Computed values

* Hf4AuSiC2 (space group Amm2): r2SCAN+D3(BJ)-ATM unit cell volume 253.0 Å³, number of formula units Z 2, volume per atom 15.81 Å³
* ZrSi₂O₆ (space group C222, orthorhombic): PET-OMAD-S (machine-learned potential) unit cell volume (Z = 2) 308.1 Å³, volume per atom 17.12 Å³
* HfTiS2 (space group Imm2): r²SCAN cell volume V 128.6 Å³, number of formula units Z 2
* Cd₂ZnTe₃ (space group P3m1, trigonal): HSE06 unit cell volume 199.2 Å³, number of atoms in the cell 6, volume per atom 33.20 Å³
* MgYCu2 (space group Fm-3m): HSE06 unit-cell volume 296.2 Å³, number of formula units Z 4, volume per atom 18.51 Å³
* Ti2OSe2 (space group P63/m): r2SCAN+rVV10 volume of the conventional unit cell 537.0 Å³, number of formula units Z 6
* Nb₂Se (space group P4/nmm, tetragonal): HSE06+D3(BJ) unit cell volume (Z = 2) 103.2 Å³
* Ir₂CoNiGe₈ (space group I4/mmm, tetragonal): PET-OMat-S (machine-learned potential) unit cell volume (24 atoms) 397.8 Å³
* ScInN₂ (space group R3̄m, rhombohedral): PET-OMAD-S (machine-learned potential) unit-cell volume (hexagonal axes) 142.1 Å³, number of formula units Z 3, volume per atom 11.84 Å³
* Ta₄W (space group I4/m, tetragonal): PBEsol conventional cell volume 172.2 Å³, number of atoms in the cell 10, volume per atom 17.22 Å³
* 4H-silver: PET-OMAD-S (machine-learned potential) unit cell volume (4 atoms) 66.48 Å³, volume per atom 16.62 Å³
* spinel magnesium thioaluminate: r²SCAN unit cell volume (56 atoms) 1056 Å³, volume per atom 18.85 Å³
* Rb₂K₂Zn₂SnSi (space group Amm2, orthorhombic): MACE-MPA-0 (machine-learned potential) volume of the conventional unit cell 560.7 Å³, number of formula units Z 2
* rocksalt scandium antimonide (space group Fm3̄m, cubic): SevenNet-0 (machine-learned potential) cell volume V 206.8 Å³, number of atoms in the cell 8, volume per atom 25.85 Å³
* Pb₇O₄(BO₃)Br₃ (space group C2/c, monoclinic): vdW-DF2 unit cell volume 3504 Å³, number of atoms in the cell 144
* NaPH2 (space group P21/m): r2SCAN+rVV10 cell volume V (Z = 2) 119.4 Å³
* IrRhZnGa (space group F-43m): r2SCAN+rVV10+SOC cell volume (16 atoms) 213.6 Å³
* B₄As₃N (space group P4̄3m, cubic): PET-OMAD-S (machine-learned potential) unit cell volume 91.63 Å³, number of formula units Z 1
* Sn2SSe (space group Amm2): r2SCAN+rVV10 volume of the conventional unit cell 201.9 Å³, number of atoms in the cell 8
* SrTl (space group Pm3̄m, cubic): PBEsol cell volume 64.68 Å³, number of atoms in the cell 2
* aluminum diboride (space group P6/mmm, hexagonal): r2SCAN-L unit-cell volume (3 atoms) 25.25 Å³
* Hf₂AlC (space group R3m, rhombohedral): r²SCAN conventional cell volume (hexagonal axes, 12 atoms) 198.7 Å³
* MgRu₂Si (space group Fm3̄m, cubic): r²SCAN cell volume V (16 atoms) 210.6 Å³
* ordered Ta₀.₅Nb₁.₅O₅ (space group P1, triclinic): PBEsol volume of the conventional unit cell (14 atoms) 167.9 Å³
* InS (space group Pnnm): r²SCAN volume of the conventional unit cell (8 atoms) 198.8 Å³
* BaPd₂Si (space group Pmmn, orthorhombic): r²SCAN unit cell volume 183.1 Å³, number of atoms in the cell 8, volume per atom 22.89 Å³
* ordered La₃AsSe₁.₅S₀.₅ (space group C2, monoclinic): HSEsol volume of the unit cell 656.1 Å³, number of atoms in the cell 24
* ordered CsYMg₀.₅Zn₀.₅Se₃ (space group Amm2, orthorhombic): PET-OMAD-S (machine-learned potential) conventional cell volume 715.2 Å³, number of atoms in the cell 24
* LaTiNO2 (space group Pmma): PBEsol volume of the unit cell (Z = 2) 120.7 Å³
* W₂S₃Se (space group P3m1, trigonal): r2SCAN+rVV10 volume of the conventional unit cell 112.1 Å³, number of formula units Z 1
* LiCd₂InS₄ (space group I4̄2m, tetragonal): r²SCAN volume of the conventional unit cell (16 atoms) 385.9 Å³
* CuPbBi (space group F4̄3m, cubic): optB88-vdW cell volume (12 atoms) 317.3 Å³, volume per atom 26.44 Å³